Simulation summary

monoclinic Mg2Au3Ga2 (space group C2/m); r2SCAN; PDOS(E_F) of gold 5d orbitals per eV per atom of Au: 0.059; PDOS(E_F) of gallium 4s orbitals per eV per atom of Ga: 0.089; PDOS(E_F) of gallium 4p orbitals per eV per atom of Ga: 0.38
hexagonal SrHg2 (space group P6/mmm); r2SCAN; width of the energy range where the principal components of Re ε differ in sign: 0.00 eV; ⟨ε_2^inter⟩ (800–2500 nm): 26